crystal & space group & case & functional & surface energy [J/m²] \\
\hline
Zn$_3$(BO$_3$)$_2$ & P$\bar{1}$ & (110) slab, outermost layer ZnO, subsurface ZnO$_2$ & DFT (r2SCAN) & 0.54 \\
beta-Ag2Te & P21/c & (101) surface & RPBE & 0.09 \\